Simulation summary

Formula, Symmetry, Functional, Formation enthalpy [eV/atom]
Na3BiS4, I-43m, HSE06, -0.7
BaHBr (barium hydride bromide), "P4/nmm, no. 129", r²SCAN+rVV10, -1.7